Ti3Te4 (C2/m, No. 12) | r2SCAN+rVV10 | electronic DOS at the Fermi energy 0.54 per eV per atom
Cs3BP2 (C2/c, No. 15) | r2SCAN+rVV10 | square root of the per-axis mean-square displacement (MSD) of Cs at 298 K 0.175 angstrom | square root of the per-axis mean-square displacement (MSD) of B at 298 K 0.141 angstrom | square root of the per-axis mean-square displacement (MSD) of P at 298 K 0.167 angstrom
AgZnScSe3 (Cm), on the lattice of AgZnGaSe3 | DFT-r2SCAN | calculated band-gap energy 1.7 eV
K5CuSb2 (R-3m, No. 166) | HSE06 + SOC | electrical conductivity per relaxation time σ/τ of the undoped material at 900 K 0.0015 ×10¹⁸ per Ω m s
Hg6SSe4Te (P3m1, No. 156) | PET-MAD-S 1.6 (machine-learned potential) | minimum optical phonon frequency ω_min at the Γ point (imaginary modes negative) 15.52 cm^-1
ErZn12 on AlN(10-10) | r2SCAN with HSE06 band edges (remark: this method failed its lab check; 4f levels left out) | electron injection barrier 2.46 eV | hole injection barrier 3.15 eV
stannite Ag2ZnSnS4(110) surface, top layer a half-occupied layer of Ag2S2, then ZnSnS2 | DFT-r2SCAN | azimuthally averaged tensile surface stress 0.4 N/m
ZrTi2V (P4/mmm, No. 123) | DFT-r2SCAN | imaginary part of the interband dielectric function at 0.5 eV 62 | imaginary part of the interband dielectric function at 0.75 eV 49 | imaginary part of the interband dielectric function at 1 eV 35 | imaginary part of the interband dielectric function at 1.25 eV 26 | imaginary part of the interband dielectric function at 1.5 eV 22 | imaginary part of the interband dielectric function at 2 eV 18
Tl2WCl4Br2(001) surface (C2/m, No. 12), film thickness 11.4 Å | DFT-HSE06 (remark: doubtful) | calculated band-gap energy 0.3 eV
La6SbS5 (C2/m, No. 12) | r2SCAN+rVV10 | bulk elastic modulus 80 GPa
TlCaVBr6 (C2/c, No. 15) | DFT-HSE06 | calculated minimum direct band gap 2.07 eV | calculated energy gap including spin-orbit interaction 1.91 eV
La2AgCuO2Te2 (P-4m2, No. 115) | DFT-r2SCAN | E_above_hull 29 meV per atom | E_coh per atom 5.18 eV/atom | D_calc 7.11 g/cc | formation energy with SOC -2.069 eV/atom
LaMg11Ag (C2/m, No. 12) | DFT-r2SCAN | R(450 nm) 72 % | R(550 nm) 73 % | R(633 nm) 77 % | R(650 nm) 77 %
K5AuBr4 (C2/m, No. 12) | r2SCAN+SOC (remark: doubtful: it includes the strain energy of another functional's geometry) | enthalpy of formation -1.7 eV/atom
Sr3AlAs3 (Cmce, No. 64) | DFT-HSE06 | calculated band-gap energy 1.6 eV
Y2Pd3In5 (Cmc21, No. 36) | DFT-r2SCAN | electronic DOS at the Fermi energy 0.44 per eV per atom
Ag4Bi2O5 (Pnna, No. 52) | DFT-r2SCAN | max. phonon frequency 610 cm^-1 | first moment of the normalized phonon density of states 226 cm^-1 | Debye characteristic temperature from the first moment of the phonon spectrum 433 K | maximum phonon gap 12 cm^-1 | zero-point energy 42.0 meV per atom | specific heat at constant volume at 298 K 0.257 J/(g K)
Ga4SnO8 (C2/m, No. 12), one gallium and one tin atom with their lattice sites swapped, charge: 0 | DFT-r2SCAN | ΔE for site exchange of a nearby atom pair 0.32 eV
1T-CrSe2 | DFT-r2SCAN | total magnetic moment per atom 0.8 μB per atom
Pr2Co2Al (Immm, No. 71) | DFT-r2SCAN | stiffness matrix element C44 22.4 GPa | stiffness matrix element C55 13.1 GPa | stiffness matrix element C66 31.0 GPa
C19H17NS (P-1, No. 2) | r2SCAN+rVV10 | carbon 2p occupation number per atom 2.9 | occupied C 2p band center relative to the valence band maximum -4.30 eV | hydrogen 1s occupation number per atom 0.7 | occupied H 1s band center relative to the valence band maximum -5.28 eV | nitrogen 2p occupation number per atom 3.6 | occupied N 2p band center relative to the valence band maximum -3.06 eV
two-layer TaFe2Te2 slab | r2SCAN+rVV10 (remark: this method failed a lab check: work of separation) | work of adhesion 0.37 J m-2
IrGeAs (P21/c, No. 14) | DFT-r2SCAN | calculated band-gap energy 0.0 eV
pyrite-type RuTe2, F_Te, in the growth environment that most promotes this defect | r2SCAN with HSE06 band edges | midgap formation energy 1.67 eV